Formula; Space group; Functional; Remark; Result
tetragonal C2 Si1 Ta1; P-4m2; SevenNet-l3i5 (machine-learned potential); -; volume of the unit cell (4 atoms) 49.58 Å³
monoclinic strontium gallate; P21/m; r2SCAN; -; "volume of the unit cell 170.2 Å³; number of formula units Z 2"
rhombohedral Ge1 Se1 Sn4 Te4; R3m; r2SCAN+rVV10; -; "volume of the unit cell (hexagonal axes) 899.7 Å³; number of formula units Z 3"
tetragonal In1 Ir1 Rh1 Ti1; I-4m2; HSE06; -; volume of the unit cell (8 atoms) 123.4 Å³
Y5HfN6; C2/m; PBEsol; -; "volume of the unit cell (Z = 2) 328.4 Å³; volume per atom 13.68 Å³"
trigonal Be4 N3 Ni2; P-3m1; PBE; -; "volume of the unit cell (Z = 1) 73.71 Å³; volume per atom 8.190 Å³"
orthorhombic Ca1 Hf1 Pt2; Amm2; LDA; -; volume of the unit cell (8 atoms) 151.8 Å³
scheelite-type barium tungstate; -; PBE0; -; volume of the unit cell (24 atoms) 406.6 Å³
monoclinic O4 Pb1 Ra3; C2/m; r2SCAN; -; volume of the unit cell (Z = 4) 726.1 Å³
tetragonal Bi1 Na1 Te2; I41/amd; PET-OMat-S (machine-learned potential); -; volume of the unit cell (16 atoms) 534.2 Å³
B2NAs; P-6m2; rev-vdW-DF2; -; "volume of the unit cell 53.69 Å³; number of formula units Z 1; volume per atom 13.42 Å³"
orthorhombic Ag1 Cs2 S4 V1; Fddd; PET-OMAD-S+D3(BJ) (machine-learned potential); -; "volume of the unit cell 1760 Å³; number of formula units Z 8; volume per atom 27.50 Å³"
monoclinic Mo3 Pt8 W1; C2/m; r2SCAN; -; "volume of the unit cell 364.1 Å³; number of formula units Z 2; volume per atom 15.17 Å³"
LaInBi2; P6/mmm; PBEsol; -; "volume of the unit cell (24 atoms) 748.8 Å³; volume per atom 31.20 Å³"
orthorhombic Bi3 I2 O4 Rb1; Amm2; r2SCAN; -; volume of the unit cell (Z = 2) 478.6 Å³
tetragonal Cu2 In1 La2; P4/mbm; MACE-MPA-0 (machine-learned potential); -; "volume of the unit cell 243.6 Å³; number of formula units Z 2"
tetragonal B3 Co2 Fe3; I-42m; r2SCAN; -; volume of the unit cell (32 atoms) 281.0 Å³
hexagonal Cr6 Ge5 Si1 Ti3 Zr3; P-62m; r2SCAN; -; "volume of the unit cell 284.0 Å³; number of formula units Z 1"
monoclinic Al1 Ga3 N2 P2; Cm; PBEsol; -; "volume of the unit cell (16 atoms) 242.5 Å³; volume per atom 15.15 Å³"
orthorhombic Bi3 Cu1 Hf1 Ti1; Pmm2; PET-OMat-S (machine-learned potential); -; "volume of the unit cell 137.6 Å³; number of formula units Z 1"
rhombohedral arsenic; -; PET-OMAD-S (machine-learned potential); doubtful: it relaxed to a cell whose proportions differ from the given one's by over 8%; "volume of the unit cell (hexagonal axes) 124.3 Å³; number of atoms in the cell 6"
triclinic Nb2 O6 Se1; P-1; r2SCAN+rVV10; -; "volume of the unit cell (Z = 4) 484.9 Å³; volume per atom 13.47 Å³"
V13Mo3; Amm2; r2SCAN; -; "volume of the unit cell 437.1 Å³; number of formula units Z 2"
CaLaAg2; Fm-3m; TPSS; -; volume of the unit cell (Z = 4) 418.5 Å³